* SrLiBiTe3 (P21/m): MACE-MPA-0 (machine-learned potential) unit-cell volume (Z = 2) 403.4 Å³
* Lu3Cr2Si3 (Cmcm): DFT (r2SCAN) unit-cell volume (Z = 4) 600.6 Å³, volume per atom 18.77 Å³
* CuAl3Se (R-3m): DFT (r2SCAN) unit-cell volume (hexagonal axes, Z = 6) 583.5 Å³
* Ca2Mo3O8 (P-1): r2SCAN+U unit-cell volume (13 atoms) 174.6 Å³
* TlCu(SeO4)(OH) (P21/m): DFT (r2SCAN) unit-cell volume 247.1 Å³, number of atoms in the cell 18
* cubic perovskite LaFeO3: PET-OMat-S (machine-learned potential) unit-cell volume 61.76 Å³, number of atoms in the cell 5
* MgCd3STe3 (P3m1): PET-OMat-S (machine-learned potential) unit-cell volume 263.2 Å³, number of atoms in the cell 8, volume per atom 32.90 Å³
* Mg2Hg3S5 (I-4m2): PET-MAD-S 1.6 (machine-learned potential) unit-cell volume 493.7 Å³, number of formula units Z 2, volume per atom 24.68 Å³
* Al3SbAs2 (I-4m2): DFT-PBEsol unit-cell volume 298.0 Å³, number of formula units Z 2
* ThBrF3 (Pnma): DFT (r2SCAN) unit-cell volume 348.8 Å³, number of formula units Z 4, volume per atom 17.44 Å³
* SrMgSnS4 (I-4): DFT (r2SCAN) unit-cell volume (14 atoms) 363.4 Å³, volume per atom 25.96 Å³
* K16Na16(TeSO2)(TeO3)15 (P1): DFT (r2SCAN) unit-cell volume (96 atoms) 1828 Å³
* InAl3O6 (Cm): r2SCAN+rVV10 unit-cell volume 209.4 Å³, number of formula units Z 2
* LiRh(CO3)2 (R-3): DFT (r2SCAN) unit-cell volume (hexagonal axes) 273.6 Å³, number of atoms in the cell 30, volume per atom 9.120 Å³
* Mg3N2 (Ia-3): DFT (r2SCAN) unit-cell volume 980.0 Å³, number of atoms in the cell 80, volume per atom 12.25 Å³
* AuInSn2 (P-3m1): PET-MAD-S 1.6 (machine-learned potential) unit-cell volume 105.4 Å³, number of atoms in the cell 4
* KZnAs (P63/mmc): DFT-PBEsol unit-cell volume (Z = 2) 153.7 Å³
* Sr3Ga2O6 (R-3c): SevenNet-0+D3(BJ) (machine-learned potential) unit-cell volume (hexagonal axes, Z = 6) 1031 Å³, volume per atom 15.62 Å³
* Y4InGaN2 (P-6m2): DFT (r2SCAN) unit-cell volume 164.0 Å³, number of formula units Z 1, volume per atom 20.50 Å³
* Mg2Ti7C7O2 (I4/mmm): r2SCAN+rVV10 unit-cell volume (36 atoms) 359.6 Å³
* UAs (P63/mmc): DFT (LDA) unit-cell volume 112.9 Å³, number of atoms in the cell 4
* Ca8PtZn2 (Cm): DFT (r2SCAN) unit-cell volume (22 atoms) 723.4 Å³
* SnGe (I-4m2): DFT-PBEsol unit-cell volume 90.04 Å³, number of atoms in the cell 4
* CoAuInBi (Pmn21): PET-OMat-S (machine-learned potential) (remark: doubtful: it relaxed to a cell whose proportions differ from the given one's by over 8%) unit-cell volume (Z = 2) 168.9 Å³
* CuAlSiSe4 (I-4): hybrid DFT (HSE06) unit-cell volume 321.3 Å³, number of atoms in the cell 14
* perite (PbBiO2Cl): HSE06+D3 unit-cell volume (Z = 4) 375.0 Å³, volume per atom 18.75 Å³
* sapphire (Al2O3): hybrid DFT (HSE06) unit-cell volume (hexagonal axes) 253.8 Å³, number of atoms in the cell 30
* Mg3Co2 (P4132): DFT (r2SCAN) unit-cell volume (20 atoms) 311.8 Å³
* Sn5SiC6 (P31m): DFT-PBEsol unit-cell volume 177.9 Å³, number of formula units Z 1
* Sc2Rh4ZnSn (R-3m): PET-OMat-S (machine-learned potential) unit-cell volume (hexagonal axes, Z = 3) 383.0 Å³, volume per atom 15.96 Å³
* NbMo7 (I4/mmm): DFT-PBEsol unit-cell volume 249.2 Å³, number of atoms in the cell 16
* BaPt5 (P6/mmm): HSE12s unit-cell volume 114.7 Å³, number of formula units Z 1